Calculated properties

crystal; symmetry; theory; result
Al₂GaInAs₂Sb₂; #6; DFT-PBE; "volume of the conventional unit cell 451.8 Å³; number of formula units Z 2"
NdN; #225; optB86b-vdW; volume of the conventional unit cell (8 atoms) 135.5 Å³
BaPb2Si3O9; C2/c; DFT-r2SCAN; "volume of the conventional unit cell 952.8 Å³; number of atoms in the cell 60"
vacancy-ordered double perovskite HfCs₂Br₆; #225; r2SCAN+rVV10; "volume of the conventional unit cell 1247 Å³; number of formula units Z 4"
ZnCaGeSe₄; #82; PET-MAD-S 1.6 (machine-learned potential); volume of the conventional unit cell (14 atoms) 390.9 Å³
AlCoTa; #189; DFT-r2SCAN; volume of the conventional unit cell (9 atoms) 126.8 Å³
ZnCs₄O₃; #14; DFT-r2SCAN; volume of the conventional unit cell (32 atoms) 848.6 Å³
CaZrPd2; P4/mmm; DFT-r2SCAN; volume of the conventional unit cell (Z = 1) 82.44 Å³
galena (PbS); Fm-3m; DFT-PBEsol; volume of the conventional unit cell (Z = 4) 205.1 Å³
Ga4AlAs5; Cm; DFT-PBE; "volume of the conventional unit cell 473.4 Å³; number of atoms in the cell 20"
Cu₂Ag₂Rh₃; #107; SevenNet-0 (machine-learned potential); volume of the conventional unit cell (Z = 2) 203.2 Å³
NiNb₂; #194; MACE-MPA-0 (machine-learned potential); "volume of the conventional unit cell 94.71 Å³; number of atoms in the cell 6; volume per atom 15.79 Å³"
PtMg2; Fm-3m; DFT-PBEsol; "volume of the conventional unit cell 241.0 Å³; number of formula units Z 4"
NbSi₃C₄; #156; GFN1-xTB (tight binding); "volume of the conventional unit cell 95.26 Å³; number of formula units Z 1; volume per atom 11.91 Å³"
AlInSeS; #62; rev-vdW-DF2; volume of the conventional unit cell (16 atoms) 404.6 Å³
Zn₄MgS₄Te; #160; DFT-r2SCAN; volume of the conventional unit cell (hexagonal axes, 30 atoms) 656.9 Å³
AlF₃; #214; DFT-r2SCAN; volume of the conventional unit cell (32 atoms) 496.0 Å³
Nb₃ZrO₈; #25; DFT-PBEsol; volume of the conventional unit cell (Z = 1) 223.5 Å³
Pb₂SnSiGe₄; #82; PET-OMAD-S (machine-learned potential); "volume of the conventional unit cell 446.1 Å³; number of formula units Z 2"
ScSbO₄; #109; DFT-PBE; "volume of the conventional unit cell 294.0 Å³; number of formula units Z 4; volume per atom 12.25 Å³"
C15H18INO; P-1; r2SCAN+rVV10; volume of the conventional unit cell (Z = 2) 660.2 Å³
PbMgCs₂AsP; #25; DFT-PBEsol; volume of the conventional unit cell (6 atoms) 195.5 Å³
MoZr3Nb2N6; P-6m2; DFT-PBEsol; volume of the conventional unit cell (Z = 1) 131.2 Å³
Al₂B₂P₃As; #156; PET-OMAD-S (machine-learned potential); "volume of the conventional unit cell 129.2 Å³; number of formula units Z 1"